Simulation summary

sulvanite copper niobium selenide (P-43m) / r2SCAN meta-GGA / cell volume (Z = 1) 181.6 Å³
MnAl2GeN4 (Pmn21) / r2SCAN meta-GGA / cell volume (Z = 2) 178.6 Å³ / volume per atom 11.16 Å³
cubic PbSe2 (lead diselenide) (Fd-3m) / r2SCAN meta-GGA / cell volume (Z = 16) 1424 Å³
orthorhombic Sr2Ag2PSb (Amm2) / HSE06 hybrid DFT / cell volume 314.2 Å³ / number of formula units Z 2 / volume per atom 26.18 Å³
rhombohedral Ba4Cu3O6(CO3) (R3m) / r2SCAN+U / cell volume (hexagonal axes) 748.7 Å³ / number of formula units Z 3
orthorhombic Sn2GeSi7 (Imm2) / DFT (PBEsol) / cell volume 456.3 Å³ / number of atoms in the cell 20 / volume per atom 22.82 Å³
ScAsTe (P4/nmm) / PET-MAD-S 1.6 (machine-learned potential) / cell volume (6 atoms) 132.5 Å³
orthorhombic SiO2 (silicon dioxide) (C2221) / DFT (PBEsol) / cell volume (24 atoms) 368.9 Å³ / volume per atom 15.37 Å³
LaYAu8Ag4 (P4/mmm) / PET-OMAD-S (machine-learned potential) / cell volume (Z = 1) 267.9 Å³
cubic Ag3Zn4F12 (Im-3) / r2SCAN meta-GGA / cell volume (38 atoms) 488.7 Å³
tetragonal KLaTi2O6 (P4/mmm) / DFT-LDA / cell volume (Z = 1) 114.9 Å³
anti-K2NiF4-type K4OBr2 / DFT (PBEsol) / cell volume (Z = 2) 429.2 Å³
tetragonal Sn2ClF7 (P4mm) / r2SCAN+rVV10 / cell volume 157.3 Å³ / number of atoms in the cell 10 / volume per atom 15.73 Å³
trigonal In7Sb2 (P-31m) / vdW-DF-C09 / cell volume 242.8 Å³ / number of formula units Z 1
hexagonal TaC2 (P6/mmm) / SCAN / cell volume 27.37 Å³ / number of atoms in the cell 3 / volume per atom 9.123 Å³
tetragonal Sr2Ni4Cu2P5 (I4/mmm) / DFT (PBE) / cell volume 394.2 Å³ / number of formula units Z 2 / volume per atom 15.16 Å³
Bi2MgHgS5 (C2/m) / r2SCAN meta-GGA / cell volume 873.7 Å³ / number of atoms in the cell 36 / volume per atom 24.27 Å³
rhombohedral GdInS2 (R-3m) / HSE06 hybrid DFT / cell volume (hexagonal axes) 317.3 Å³ / number of atoms in the cell 12
orthorhombic MgNi2Mn3O8 (Imm2) / r2SCAN+U / cell volume 292.0 Å³ / number of atoms in the cell 28
MgO (magnesia) / MACE-MPA-0 (machine-learned potential) / cell volume (Z = 4) 77.12 Å³
tetragonal Pt3Ga (I4/mcm) / r2SCAN meta-GGA / cell volume 239.5 Å³ / number of formula units Z 4
monoclinic Mg2Ge2Se3Te3 (Cm) / DFT (PBEsol) (remark: doubtful: it relaxed to a cell whose proportions differ from the given one's by over 8%) / cell volume 517.6 Å³ / number of atoms in the cell 20
tetragonal WFe2 (I4/mmm) / r2SCAN meta-GGA / cell volume (Z = 2) 77.22 Å³
Nb4MoGe3 (I4/mcm) / optPBE-vdW / cell volume 531.4 Å³ / number of atoms in the cell 32 / volume per atom 16.61 Å³